| Compound | Symmetry | Theory | Result |
|---|---|---|---|
| Hf2Ta4Ga3C3 | C2/c | r²SCAN | N(E_F) with SOC 0.24 per eV per atom |
| Ca2Pt4Zn3Al | P-4m2 | r²SCAN | N(E_F) with SOC 0.32 per eV per atom; cohesive energy E_c including the spin-orbit interaction 4.09 eV per atom |
| CaAg2Sn | Pmmn | r²SCAN | N(E_F) with SOC 0.23 per eV per atom |
| HfMn6GaSn5 | P-6m2 | r²SCAN | N(E_F) with SOC 0.59 per eV per atom |
| Tm2ReC2 | Pnma | r²SCAN | N(E_F) with SOC 0.36 per eV per atom |
| CaPtZn | P-62m | r²SCAN | N(E_F) with SOC 0.29 per eV per atom; cohesive energy E_c including the spin-orbit interaction 3.69 eV per atom |
| VWAs4 | Cm | r²SCAN | N(E_F) with SOC 0.28 per eV per atom |
| LaPtSb | P63mc | r2SCAN+rVV10 | N(E_F) with SOC 0.20 per eV per atom |
| NiTeSe4 | C2/m | r2SCAN+rVV10 | N(E_F) with SOC 0.46 per eV per atom |
| ScTa6C3S6 | C2/m | r²SCAN | N(E_F) with SOC 0.24 per eV per atom; cohesive energy E_c including the spin-orbit interaction 6.80 eV per atom |
| RaCuS3 | P21 | r2SCAN+rVV10 | N(E_F) with SOC 0.58 per eV per atom |
| A15 W3Si | - | r²SCAN | N(E_F) with SOC 0.39 per eV per atom; cohesive energy E_c including the spin-orbit interaction 6.89 eV per atom |
| AgPtTe4 | P2/m | r2SCAN+rVV10 | N(E_F) with SOC 0.43 per eV per atom |
| Sr2Ir7In12 | P-6 | r²SCAN | N(E_F) with SOC 0.53 per eV per atom |
| Li3Au3Zn2 | Immm | r²SCAN | N(E_F) with SOC 0.22 per eV per atom |
| Ta2PtCu | Pmm2 | r²SCAN | N(E_F) with SOC 0.65 per eV per atom; cohesive energy E_c including the spin-orbit interaction 6.34 eV per atom |